DFT results

Dy-site Mg in double perovskite Sr₂DyNbO₆ (under the most favorable growth conditions for the defect) was studied in r²SCAN with HSE06 band edges, where its formation energy with Fermi level in mid gap equals -0.02 eV.